Calculated properties

## Ba$_{3}$Al$_{2}$S$_{6}$ in C2/c, T/K = 600
r²SCAN+rVV10 results
phonon thermal conductivity (κ$_{ph}$): 0.63 W m-1 K-1
lattice thermal conductivity κ$_{pure}$ of isotopically pure material: 0.63 W m-1 K-1
lattice thermal conductivity at a crystallite size of 100 nm: 0.56 W m-1 K-1
thermal diffusivity due to phonons: 0.42 mm²/s
constant-volume volumetric heat capacity ρc_v: 1.51 MJ/(m³ K)
heat-capacity-weighted anharmonic phonon linewidth as a percentage of frequency: 6.2